DFT results

When NiCoF4 [Cmmm] (at a temperature of 300 K) is calculated with r2SCAN+U, the third-order anharmonic force in classically sampled thermal configurations as a percent of the harmonic force is 20, the 4ph percentage of the scattering rate of heat-carrying modes is 11 and the percentage of lattice thermal conductivity from wave-like tunnelling is 2.